Formula, Space group, Method, States at the Fermi level per eV per atom of its element (La 5d), States at the Fermi level per eV per atom of its element (La 4f), States at the Fermi level per eV per atom of its element (Zn 3d), States at the Fermi level per eV per atom of its element (Al 3p)
La3Zn2Al3, Cmcm, r2SCAN meta-GGA, 0.60, 0.050, 0.008, 0.18